Computed values

Within r²SCAN+SOC, Ti4SnSiC2 (P-6m2) is found to have a unit cell volume of 110.9 Å³ and a number of atoms in the cell of 8.
hexagonal GaN was studied in r²SCAN, where its unit cell volume (Z = 2) equals 46.73 Å³.
Within GGA-PBE, Tl3GaCl5 (#147) is found to have a unit cell volume of 616.3 Å³ and a number of formula units Z of 2.
Co2CuPtTi2Si6 (#6) was studied in MACE-MPA-0 (machine-learned potential) (remark: doubtful: the cell's symmetry or starting geometry may have kept it from a lower structure), where its unit cell volume (12 atoms) equals 181.4 Å³ and its volume per atom equals 15.12 Å³.
Ta2NiSi2 (#127) was studied in TM, where its unit cell volume (10 atoms) equals 140.6 Å³.
Within MACE-MPA-0 (machine-learned potential), KCaAs (#129) is found to have a unit cell volume (6 atoms) of 198.1 Å³ and a volume per atom of 33.02 Å³.
Sn5SbAs6 (#8) was studied in PET-OMAD-S (machine-learned potential), where its unit cell volume (Z = 2) equals 589.6 Å³.
Cs2Ba3SiCl4 (Immm) was studied in HSEsol, where its unit cell volume equals 749.0 Å³ and its number of formula units Z equals 2.
AgZnPO4 (I-4) was studied in HSE, where its unit cell volume (14 atoms) equals 202.4 Å³.
Within MACE-MPA-0 (machine-learned potential), In4S2SeTe3 (#44) is found to have a unit cell volume of 550.2 Å³ and a number of formula units Z of 2.
OsPt5 (Cmmm) was studied in r²SCAN+rVV10, where its unit cell volume equals 178.8 Å³ and its number of formula units Z equals 2.
Ba2BiSb2 (Immm) was studied in r²SCAN+rVV10, where its unit cell volume equals 365.7 Å³ and its number of atoms in the cell equals 10.
SnPb2Si3Ge6 (P31m) was studied in LDA, where its unit cell volume equals 292.0 Å³ and its number of formula units Z equals 1.
Mg2CoZn3 (#166) was studied in r²SCAN, where its unit cell volume (hexagonal axes, Z = 3) equals 272.3 Å³.
Within r²SCAN, Ta2WGeC (#63) is found to have a unit cell volume (20 atoms) of 286.2 Å³.
Sr2CaMgO4 (I-4m2) was studied in PBEsol+D3(BJ), where its unit cell volume equals 225.1 Å³ and its number of atoms in the cell equals 16.